Computed values

| Compound | Space group | Method | Resistivity times mean free path along worst axis [×10⁻¹⁶ Ω m²] |
|---|---|---|---|
| Sr3Ga3Al | C2/m | r2SCAN | 62.3 |
| Y₂Ni₃AgGe₄ | P-4m2 | r2SCAN | 19.9 |
| La₂NiBi | Pnma | r²SCAN+rVV10 | 398 |
| TiPt₆Cu₅ | Cmmm | r2SCAN | 13.6 |